When Sr$_{3}$GeCl$_{2}$ [Immm] is calculated with r2SCAN+rVV10, the mean Bader basin volume (Sr) is 21.3 Å³, the mean Bader basin volume (Ge) is 50.6 Å³ and the mean Bader basin volume (Cl) is 34.8 Å³.

When Cs$_{2}$CdP$_{2}$O$_{7}$ [Pnma] is calculated with r2SCAN, the volume is 18.9 Å³ per atom.